When triclinic PbRuF6 (#2) is calculated with r²SCAN, the μ_0M_s is 0.19 T.
When a (011) slab of monoclinic MgNiTi3SnO10 (#10) (slab: large) is calculated with the study of adsorption in HSE06+D4 (starting from r2SCAN's structures), the OH adsorption energy (HSE06+D4) is 1.44 eV.
We ran r2SCAN+rVV10 with HSE06 band edges on AuSn4(010) (Ccce) on AuBr(001) (P42/ncm) (remark: this method failed a lab check: a barrier's change between two metals on one substrate) and found that its Schottky barrier height for electrons is 1.16 eV and its Schottky barrier height for holes is 1.34 eV.
We ran r2SCAN shifted to the HSE06 gap on rhombohedral NaCa3SbO6 (#167) and found that its static refractive index n(0) is 1.80, its electronic dielectric constant is 3.26, its real part of the complex refractive index at 589 nm is 1.83, its Δn (long-wavelength limit) is 0.015, its birefringence at 589 nm is 0.016 and its reciprocal dispersive power is 46.
When orthorhombic NaGa3N3H (#36) is calculated with r²SCAN, the largest eigenvalue of κ_lat (r2SCAN, phonon BTE, T = 300 K) is 20.44 W/(m·K).
When Nb2SiS10 (P21212) is calculated with r2SCAN+rVV10 shifted to the HSE06 gap, the static refractive index n(0) is 2.67, the electronic dielectric constant is 7.12, the real part of the complex refractive index at 589 nm is 2.59, the Δn (long-wavelength limit) is 0.459, the birefringence at 589 nm is 0.351 and the absorption threshold for vertical transitions at α = 1 μm⁻¹ is 1.18 eV.
When MoS2 on BiI3 is calculated with r2SCAN+rVV10 with HSE06 band edges (remark: this method failed a lab check: barrier for holes), the valence band step from MoS2 to BiI3 is -0.581 eV.
We ran rVV10 on triclinic C6H4F8N2O6 (#2) (-0.5% [100] uniaxial strain) and found that its calculated E_g is 4.24 eV.
When orthorhombic Mg3Ir2Ga9 (#71) is calculated with r²SCAN, the CIE L* is 81, the a* (CIELAB colour) is 1, the b* value is 0.00 and the C*_ab is 1.
When tetragonal Zr4MnZn3 (#123) is calculated with r²SCAN, the unscreened plasma frequency is 2.83 eV, the root-mean-square Fermi velocity is 3.26 ×10⁵ m/s, the ρ_0 × λ is 21.8 ×10⁻¹⁶ Ω m², the minimum plasma energy ħω_p is 1.74 eV, the largest principal plasma frequency is 3.24 eV and the electrical resistivity times electron mean free path (ρ·λ) for transport along the best axis is 16.9 ×10⁻¹⁶ Ω m².
We ran r²SCAN on L12 ZrRh3 and found that its electron-phonon coupling parameter λ_ep is 0.43, its share of the total EPC constant due to the three lowest-frequency phonon branches is 25 %, its superconducting critical temperature T_c is 0.63 K, its superconducting Tc from anisotropic theory is 0.61 K, its McMillan superconducting critical temperature is 0.69 K and its Allen-Dynes superconducting critical temperature is 0.70 K.
We ran r2SCAN shifted to the HSE06 gap on orthorhombic La4OS4Cl2 (#36) and found that its absorption threshold for vertical transitions at α = 1 μm⁻¹ is 3.95 eV, its calculated E_onset − E_g is 0.06 eV, its absorption threshold for vertical transitions at α = 10 μm⁻¹ is 4.18 eV, its α at 589 nm (direct transitions only) is 0.00 per μm and its ideal solar conversion efficiency of a 0.5 micron thick PV cell without phonon-assisted absorption is 0.1 %.
When tetragonal Ba4AuGa (#123) is calculated with r2SCAN+rVV10, the number of 4p electrons per gallium atom in filled states is 2.9 and the DOS-weighted average of E − E_F over occupied Ga 4p states is -0.99 eV.
When GdFeO3-type YVO3 is calculated with HSE, the enthalpy of formation is -3.28 eV per atom.
We ran r²SCAN on rhombohedral Cu5Ge2 (#166) and found that its DOS at the Fermi level is 0.31 per eV per atom.
We ran r2SCAN+U on triclinic CaY2VO6 (#1) and found that its conduction-band effective mass is 16.00 m₀.
When YSc4InN6 (Pm) is calculated with HSE, the calculated maximum gap around the Fermi energy is 1.569 eV and the calculated energy gap between occupied and unoccupied states is 1.569 eV.
When D0a NbNi3 (-3% [100] uniaxial strain) is calculated with PET-OMAD-S (machine-learned potential), the strain energy per atom is 9.762 meV atom⁻¹ and the uniaxial stress (tension positive) is -8.892 GPa.
We ran r²SCAN on the (10-1) surface of Mg5CdS6 (C2/m) (ending in Mg5CdS6 over Mg5CdS6) and found that its surface energy σ is 0.47 J m⁻².
We ran r2SCAN with HSE06 band edges on Y(Ca) in orthorhombic CaF2 and found that its (+1/0) defect level above the top of the valence band is 9.17 eV, its (+1/0) defect level below the bottom of the conduction band is 0.85 eV, its (0/-1) defect level above the top of the valence band is 9.44 eV, its (0/-1) defect level below the bottom of the conduction band is 0.58 eV, its (-1/-2) defect level above the top of the valence band is 9.83 eV and its (-1/-2) defect level below the bottom of the conduction band is 0.19 eV.
We ran r²SCAN on rhombohedral Ca3Pt7Al2 (#166) and found that its ratio of absorption cross-section to particle volume for a small sphere suspended in water at wavelengths of 400 to 700 nm is 18 μm²/μm³ and its ratio of absorption cross-section to particle volume for a small sphere suspended in water at wavelengths of 700 to 1350 nm is 4.6 μm²/μm³.
When TaRuSb (F-43m) is calculated with r²SCAN, the maximum polar-mode LO frequency ω_LO is 292 1/cm.
When hexagonal RbHg3F9 (#191) is calculated with r²SCAN, the Fermi-level DOS projected onto Hg 5d orbitals (per eV per Hg atom) is 0.47 and the Fermi-level DOS projected onto F 2p orbitals (per eV per F atom) is 0.28.
When PuZrAs2 (R-3m) is calculated with r²SCAN, the imaginary part of the interband dielectric function at 3 eV is 11 and the imaginary part of the interband dielectric function at 5 eV is 10.
When Ni21Sb2P6 (Fm-3m) is calculated with r²SCAN, the unscreened plasma frequency is 1.50 eV, the root-mean-square Fermi velocity is 1.32 ×10⁵ m/s and the ρ_0 × λ is 33.1 ×10⁻¹⁶ Ω m².
When tetragonal Ba2MnO4 (#139) is calculated with HSE, the calculated minimum direct energy gap is 1.88 eV.
When monoclinic Ag2Au3Zn4 (#12) is calculated with r²SCAN, the elastic stiffness C46 is -25.5 GPa.
When La2Ge2Bi (Cmmm) is calculated with r2SCAN+rVV10, the imaginary part of the interband dielectric function at 0.5 eV is 24, the imaginary part of the interband dielectric function at 0.75 eV is 30, the imaginary part of the interband dielectric function at 1 eV is 27, the imaginary part of the interband dielectric function at 1.25 eV is 27, the imaginary part of the interband dielectric function at 1.5 eV is 23 and the imaginary part of the interband dielectric function at 2 eV is 21.
When monoclinic Ca5GeSe6 (#12) is calculated with r2SCAN+rVV10, the rms atomic displacement of calcium per Cartesian direction at 298 K is 0.098 Å, the rms atomic displacement of germanium per Cartesian direction at 298 K is 0.144 Å and the rms atomic displacement of selenium per Cartesian direction at 298 K is 0.095 Å.
When rhombohedral Fe3GaN (#166) is calculated with r2SCAN+SOC, the orbital moment per Fe atom (M ∥ c) is 0.051 μB and the orbital magnetic moment of iron with spins along the a axis is 0.044 μB.
When TaRuRhCu (F-43m) is calculated with r²SCAN, the ratio of absorption cross-section to particle volume for a small sphere suspended in water at wavelengths of 400 to 700 nm is 9.4 μm²/μm³ and the ratio of absorption cross-section to particle volume for a small sphere suspended in water at wavelengths of 700 to 1350 nm is 4.5 μm²/μm³.
We ran HSE on the O 1s core level of orthorhombic Ag2O3 (#43) and found that its core-level binding energy referenced to the VBM is 526.34 eV.